Simulation summary

According to r²SCAN shifted to the HSE06 gap, trigonal Rb₃SrCd₂F₉ (space group P3̄m1) has an optical absorption edge at 1 μm⁻¹ (direct transitions only) of 6.96 eV, a calculated optical absorption onset relative to E_g of 0.79 eV, an optical absorption edge at 10 μm⁻¹ (direct transitions only) of 7.72 eV, an α_direct at λ = 589 nm of 0.00 per μm and an ideal solar conversion efficiency of a 0.5 micron thick PV cell without phonon-assisted absorption of 0.0 %. At the r²SCAN shifted to the HSE06 gap level, monoclinic Rb₆Ge₂O₇ (space group P2₁/c) shows an optical absorption edge at 1 μm⁻¹ (direct transitions only) of 5.21 eV, a calculated optical absorption onset relative to E_g of 0.62 eV, an optical absorption edge at 10 μm⁻¹ (direct transitions only) of 5.89 eV, an α_direct at λ = 589 nm of 0.00 per μm and an ideal solar conversion efficiency of a 0.5 micron thick PV cell without phonon-assisted absorption of 0.0 %. At the r²SCAN shifted to the HSE06 gap level, trigonal Rb₃OsBr₂F₆ (space group P3̄m1) shows an optical absorption edge at 1 μm⁻¹ (direct transitions only) of 2.83 eV, a calculated optical absorption onset relative to E_g of 0.01 eV, an optical absorption edge at 10 μm⁻¹ (direct transitions only) of 5.86 eV, an α_direct at λ = 589 nm of 0.00 per μm and an ideal solar conversion efficiency of a 0.5 micron thick PV cell without phonon-assisted absorption of 5.1 %. According to r²SCAN+U shifted to the HSE06 gap, rhombohedral FeSb₃(PO₄)₆ (space group R3) has an optical absorption edge at 1 μm⁻¹ (direct transitions only) of 4.78 eV, a calculated optical absorption onset relative to E_g of 0.18 eV, an optical absorption edge at 10 μm⁻¹ (direct transitions only) of 4.98 eV, an α_direct at λ = 589 nm of 0.00 per μm and an ideal solar conversion efficiency of a 0.5 micron thick PV cell without phonon-assisted absorption of 0.0 %.